DFT results

tetragonal spinel LiZnNbO4 / HSEsol / unit cell volume: 301.6 Å³ / number of atoms in the cell: 28
manganese vanadium aluminum boride MnVAlB2 (space group C2/m) / PBEsol / unit cell volume: 187.7 Å³ / number of formula units Z: 4 / volume per atom: 9.384 Å³
Ga4As3N (space group Pm-3m) / MS-B86bl / unit cell volume: 136.8 Å³ / number of formula units Z: 1
lithium titanium chloride Li2TiCl6 (space group R-3) / r2SCAN+rVV10 / unit cell volume (hexagonal axes, Z = 3): 564.3 Å³
defect chalcopyrite HgGa2S4 (space group I-4) / MACE-MPA-0 (machine-learned potential) / unit cell volume: 334.6 Å³ / number of atoms in the cell: 14
mercury zinc cadmium telluride HgZn2CdTe4 (space group Pm) / revPBE0 / unit cell volume: 261.0 Å³ / number of atoms in the cell: 8
Cd4Hg2STe5 (space group P3m1) / LDA / unit cell volume: 384.6 Å³ / number of atoms in the cell: 12
Bi2P2S3 (space group R-3m) / PBEsol / unit cell volume (hexagonal axes): 440.7 Å³ / number of atoms in the cell: 21
CrRuZn (space group I4mm) / r2SCAN / unit cell volume: 80.40 Å³ / number of formula units Z: 2
TbMnSb2 (space group P4/nmm) / PET-OMat-S (machine-learned potential) / unit cell volume: 192.1 Å³ / number of atoms in the cell: 8 / volume per atom: 24.02 Å³
Re-Co-Al compound ReCo3Al4 (space group R-3m) / r2SCAN / unit cell volume (hexagonal axes): 290.6 Å³ / number of atoms in the cell: 24
K2NiPdF6 (space group P4/m) / r2SCAN+U / unit cell volume: 141.3 Å³ / number of formula units Z: 1 / volume per atom: 14.13 Å³